Calculated properties

| formula | space group | system | functional | remark | result |
|---|---|---|---|---|---|
| cubic Ca$_{2}$P | Fm$\bar{3}$m | - | r²SCAN+rVV10 | - | distance to the convex hull 56 meV atom⁻¹; E$_{coh}$ 3.74 eV per atom; density of states at the Fermi level 0.37 per eV per atom; γ$_{bare}$ 2.61 mJ/(mol K²); mass density 2.36 g/cm³ |
| trigonal Cl$_{6}$CrNa$_{3}$ | P$\bar{3}$1c | - | r²SCAN+U | - | C$_{V}$,m at 50 K 72 J/(mol K); C$_{V}$,m at 100 K 156 J/(mol K); C$_{V}$,m at 200 K 217 J/(mol K); C$_{V}$,m at 298 K 234 J/(mol K); C$_{V}$,m at 600 K 245 J/(mol K); C$_{V}$,m at 1000 K 248 J/(mol K) |
| BaPdIn2 | Cmcm | - | r2SCAN meta-GGA | - | distance to the convex hull 0.0 meV atom⁻¹; E$_{coh}$ 3.42 eV per atom; density of states at the Fermi level 0.43 per eV per atom; γ$_{bare}$ 4.04 mJ/(mol K²); mass density 7.19 g/cm³ |
| amorphous HfO$_{2}$-BaO-ZrO$_{2}$ (37 mol% BaO and 25 mol% ZrO$_{2}$, balance HfO$_{2}$) | - | - | r²SCAN+rVV10 | a learned potential made the glass | vibrational entropy at 300 K 2.91 k_B per atom; zero-point energy 58.7 meV atom⁻¹ |
| monoclinic AlAu$_{3}$Pd | C2/m | - | r2SCAN meta-GGA | - | distance to the convex hull 52 meV atom⁻¹; E$_{coh}$ 3.91 eV per atom; density of states at the Fermi level 0.28 per eV per atom; γ$_{bare}$ 3.30 mJ/(mol K²); mass density 14.67 g/cm³; E$_{form}$ (SOC) -0.327 eV per atom |
| CoAg | P-3m1 | (10-10) surface, 9.3 Å film | PBEsol+DMFT | - | Sommerfeld coefficient 40.80 mJ/(mol K²) |
| hexagonal CaNi$_{6}$Si$_{4}$ | P$\bar{6}$m2 | - | r2SCAN meta-GGA | - | distance to the convex hull 3 meV atom⁻¹; E$_{coh}$ 5.01 eV per atom; density of states at the Fermi level 0.45 per eV per atom; γ$_{bare}$ 11.6 mJ/(mol K²); mass density 6.11 g/cm³ |
| tetragonal CuRuTi$_{6}$ | I4/mmm | - | PBEsol+DMFT | - | Sommerfeld coefficient 20.424 mJ/(mol K²) |
| tetragonal Ir$_{5}$Ni$_{3}$ | I$\bar{4}$m2 | - | PBEsol+DMFT | - | Sommerfeld coefficient 34.040 mJ/(mol K²) |
| orthorhombic La$_{2}$NiRh$_{2}$Si$_{3}$ | Amm2 | - | r2SCAN meta-GGA | - | distance to the convex hull 3 meV atom⁻¹; E$_{coh}$ 5.68 eV per atom; density of states at the Fermi level 0.45 per eV per atom; γ$_{bare}$ 8.56 mJ/(mol K²); mass density 7.04 g/cm³ |
| monoclinic AlCaLiN$_{2}$ | P2$_{1}$/c | - | r2SCAN meta-GGA | - | C$_{V}$,m at 50 K 5.0 J/(mol K); C$_{V}$,m at 100 K 24.0 J/(mol K); C$_{V}$,m at 200 K 64.5 J/(mol K); C$_{V}$,m at 298 K 88.5 J/(mol K); C$_{V}$,m at 600 K 113.5 J/(mol K); C$_{V}$,m at 1000 K 120.5 J/(mol K) |
| AuCo$_{3}$Sn$_{2}$ | - | (10$\bar{1}$0) surface slab, about 11 Å thick (on the ordered crystal's own axes) | PBEsol+DMFT | - | Sommerfeld coefficient 43.440 mJ/(mol K²) |
| BiZr2O2 | I4/mmm | - | r2SCAN meta-GGA | - | distance to the convex hull 67 meV atom⁻¹; E$_{coh}$ 6.24 eV per atom; density of states at the Fermi level 0.30 per eV per atom; γ$_{bare}$ 3.55 mJ/(mol K²); mass density 8.63 g/cm³; E$_{form}$ (SOC) -2.355 eV per atom |
| orthorhombic IrRh$_{5}$V$_{2}$ | Amm2 | - | r2SCAN meta-GGA | - | distance to the convex hull 0.0 meV atom⁻¹; E$_{coh}$ 5.91 eV per atom; density of states at the Fermi level 0.53 per eV per atom; γ$_{bare}$ 10.00 mJ/(mol K²); mass density 12.46 g/cm³; E$_{form}$ (SOC) -0.450 eV per atom |
| tetragonal Co$_{4}$Ge$_{6}$Mg | I$\bar{4}$2m | - | r2SCAN meta-GGA | - | distance to the convex hull 0.0 meV atom⁻¹; E$_{coh}$ 4.11 eV per atom; density of states at the Fermi level 0.26 per eV per atom; γ$_{bare}$ 6.6 mJ/(mol K²); mass density 7.22 g/cm³ |
| hexagonal nickel disulphide (NiS$_{2}$) | P6$_{3}$mc | - | PBEsol+DMFT | - | Sommerfeld coefficient 3.099 mJ/(mol K²) |